cubic Cs2Sr2(CO3)3 (space group I2_13) / r²SCAN / powder d: 0.02 pm/V / largest d with pump and harmonic polarised alike: 0.03 pm/V / refractive index: 1.624 / Miller ratio: 0.005 pm/V
monoclinic Mg2CdO3 (space group Cc) / r²SCAN / powder d: 2.94 pm/V / largest d with pump and harmonic polarised alike: 5.90 pm/V / Miller ratio: 0.188 pm/V
monoclinic Cu2ZnSiSeS3 (space group Cm) / r²SCAN / powder d: 5.15 pm/V / largest d with pump and harmonic polarised alike: 10.1 pm/V / Miller ratio: 0.023 pm/V
tetragonal Mg2HgZnSe4 (space group I-42m) / r²SCAN / powder d: 18.1 pm/V / largest d with pump and harmonic polarised alike: 24.7 pm/V / Miller ratio: 0.151 pm/V
tetragonal Be2GeSiN4 (space group I-4) / r²SCAN / powder d: 2.39 pm/V / largest d with pump and harmonic polarised alike: 3.27 pm/V / Miller ratio: 0.051 pm/V
orthorhombic Bi2OSF2 (space group Pmc2_1) / r²SCAN / powder d: 7.78 pm/V / largest d with pump and harmonic polarised alike: 15.6 pm/V / Miller ratio: 0.067 pm/V
orthorhombic SrLaGa3O7 (space group Cmm2) / r²SCAN / powder d: 0.12 pm/V / largest d with pump and harmonic polarised alike: 0.20 pm/V / Miller ratio: 0.008 pm/V